Computed values

* Ca2Fe2Si2N [C2/m]: DFT (r2SCAN) shear modulus 61.4 GPa, modulus of elasticity in tension 149 GPa, Poisson ratio (ν) 0.21, theoretical density 3.87 g cm⁻³, bulk modulus B 86.6 GPa, universal anisotropy 0.32
* orthorhombic Sn$_{2}$V [Fddd, No. 70]: DFT (PBEsol) shear modulus 58 GPa, modulus of elasticity in tension 148 GPa
* Ba3P4 [Fdd2]: r2SCAN+rVV10 shear modulus 21.4 GPa, modulus of elasticity in tension 54.5 GPa, Poisson ratio (ν) 0.27, theoretical density 4.26 g cm⁻³, bulk modulus B 39.5 GPa, universal anisotropy 0.24
* tetragonal Mn$_{3}$Ge [I4mm, No. 107]: DFT (r2SCAN) shear modulus 62 GPa
* orthorhombic Dy$_{2}$BaO$_{4}$ [Pnma, No. 62]: DFT (r2SCAN) shear modulus 64 GPa, modulus of elasticity in tension 165 GPa
* LaScNi2Si4 [Amm2]: DFT (r2SCAN) shear modulus 64.1 GPa, modulus of elasticity in tension 164 GPa, Poisson ratio (ν) 0.28, theoretical density 5.24 g cm⁻³, bulk modulus B 124 GPa, universal anisotropy 0.20
* tetragonal CuPd$_{2}$Nb$_{3}$ [P4/mmm, No. 123]: DFT (r2SCAN) shear modulus 69.7 GPa, modulus of elasticity in tension 187 GPa, Poisson ratio (ν) 0.34, theoretical density 9.82 g cm⁻³, bulk modulus B 195 GPa, universal anisotropy 3.5
* tetragonal CdYbK$_{2}$As$_{2}$ [P-4m2, No. 115]: r2SCAN+rVV10 shear modulus 17.0 GPa, modulus of elasticity in tension 43.0 GPa, Poisson ratio (ν) 0.26, theoretical density 4.94 g cm⁻³, bulk modulus B 30.3 GPa, universal anisotropy 0.67
* TbPdSn [Pnma]: DFT (r2SCAN) shear modulus 41.0 GPa, modulus of elasticity in tension 108 GPa, Poisson ratio (ν) 0.32, theoretical density 9.62 g cm⁻³, bulk modulus B 99.2 GPa, universal anisotropy 0.28
* YPaGe2O8 [I-4m2]: DFT (r2SCAN) shear modulus 67.3 GPa, modulus of elasticity in tension 179 GPa, Poisson ratio (ν) 0.33, theoretical density 6.23 g cm⁻³, bulk modulus B 175 GPa, universal anisotropy 1.7
* hexagonal In$_{3}$Rh$_{2}$NiMg$_{3}$ [P-62m, No. 189]: DFT (r2SCAN) shear modulus 38.2 GPa, modulus of elasticity in tension 102 GPa, Poisson ratio (ν) 0.33, theoretical density 7.24 g cm⁻³, bulk modulus B 96.3 GPa, universal anisotropy 0.14
* monoclinic Sb$_{4}$As$_{2}$Se$_{3}$ [C2/m, No. 12]: r2SCAN+rVV10 shear modulus 22 GPa, modulus of elasticity in tension 54 GPa
* triclinic La$_{2}$O$_{4}$ [P-1, No. 2]: DFT (r2SCAN) shear modulus 29 GPa, modulus of elasticity in tension 79 GPa
* Pb6WO6(BO3)2 [Cmcm]: r2SCAN+rVV10 shear modulus 16 GPa, modulus of elasticity in tension 42 GPa
* triclinic Ge$_{7}$Si$_{25}$ [P1, No. 1]: DFT (r2SCAN) shear modulus 66.4 GPa, modulus of elasticity in tension 160 GPa, Poisson ratio (ν) 0.21, theoretical density 3.04 g cm⁻³, bulk modulus B 91.5 GPa, universal anisotropy 0.24
* NaInSi2O6 [C2/c]: DFT (r2SCAN) shear modulus 57 GPa, modulus of elasticity in tension 145 GPa
* monoclinic Ga$_{4}$Y$_{5}$ [C2/m, No. 12]: DFT (r2SCAN) shear modulus 41.0 GPa, modulus of elasticity in tension 101 GPa, Poisson ratio (ν) 0.24, theoretical density 5.38 g cm⁻³, bulk modulus B 62.3 GPa, universal anisotropy 1.1
* alpha-IrV [Cmmm, No. 65]: DFT (PBEsol) shear modulus 128 GPa, modulus of elasticity in tension 336 GPa
* hexagonal AuRbTe [P6$_{3}$/mmc, No. 194]: r2SCAN+rVV10 shear modulus 18 GPa, modulus of elasticity in tension 45 GPa
* MnFe3Co4 [P4/mmm]: DFT (r2SCAN) shear modulus 125 GPa, modulus of elasticity in tension 312 GPa, Poisson ratio (ν) 0.24, theoretical density 8.27 g cm⁻³, bulk modulus B 203 GPa, universal anisotropy 0.35
* Ho3CuGeS7 [P63]: DFT (r2SCAN) shear modulus 33.4 GPa, modulus of elasticity in tension 85.9 GPa, Poisson ratio (ν) 0.29, theoretical density 5.87 g cm⁻³, bulk modulus B 63.5 GPa, universal anisotropy 1.5
* rhombohedral Rh$_{3}$YSi$_{7}$ [R-3c, No. 167]: DFT (r2SCAN) shear modulus 110 GPa, modulus of elasticity in tension 271 GPa
* hexagonal TaLu$_{2}$C$_{2}$Sb [P6$_{3}$/mmc, No. 194]: DFT (r2SCAN) shear modulus 92 GPa, modulus of elasticity in tension 228 GPa
* ZnGaPS [R3m]: DFT (r2SCAN) shear modulus 47 GPa, modulus of elasticity in tension 118 GPa
* rhombohedral AlCu$_{2}$Ba [R-3m, No. 166]: DFT (r2SCAN) shear modulus 23.0 GPa, modulus of elasticity in tension 60.5 GPa, Poisson ratio (ν) 0.31, theoretical density 5.27 g cm⁻³, bulk modulus B 52.8 GPa, universal anisotropy 4.1
* tetragonal RhMn$_{2}$Si [I-4m2, No. 119]: DFT (r2SCAN) shear modulus 62 GPa, modulus of elasticity in tension 164 GPa
* Zn2MnNbO6 [P1]: r2SCAN+U shear modulus 74.2 GPa, modulus of elasticity in tension 194 GPa, Poisson ratio (ν) 0.31, theoretical density 5.79 g cm⁻³, bulk modulus B 159 GPa, universal anisotropy 0.32
* Li5ReO6 [C2/m]: DFT (r2SCAN) shear modulus 69.4 GPa, modulus of elasticity in tension 167 GPa, Poisson ratio (ν) 0.20, theoretical density 5.14 g cm⁻³, bulk modulus B 93.4 GPa, universal anisotropy 0.62
* triclinic CaFeVP$_{4}$O$_{14}$ [P1, No. 1]: r2SCAN+U shear modulus 36.6 GPa, modulus of elasticity in tension 92.1 GPa, Poisson ratio (ν) 0.26, theoretical density 3.12 g cm⁻³, bulk modulus B 56.3 GPa, universal anisotropy 1.6
* monoclinic CoMgY$_{2}$O$_{6}$ [P2$_{1}$/c, No. 14]: r2SCAN+U shear modulus 78.3 GPa, modulus of elasticity in tension 205 GPa, Poisson ratio (ν) 0.31, theoretical density 5.54 g cm⁻³, bulk modulus B 179 GPa, universal anisotropy 0.67
* tetragonal Fe$_{8}$V$_{4}$Tb [I4/mmm, No. 139]: DFT (r2SCAN) shear modulus 71.2 GPa, modulus of elasticity in tension 182 GPa, Poisson ratio (ν) 0.27, theoretical density 7.63 g cm⁻³, bulk modulus B 134 GPa, universal anisotropy 0.36
* tetragonal RhNi$_{3}$Y$_{2}$As$_{4}$ [P-4m2, No. 115]: DFT (r2SCAN) shear modulus 44.2 GPa, modulus of elasticity in tension 120 GPa, Poisson ratio (ν) 0.36, theoretical density 7.69 g cm⁻³, bulk modulus B 138 GPa, universal anisotropy 0.25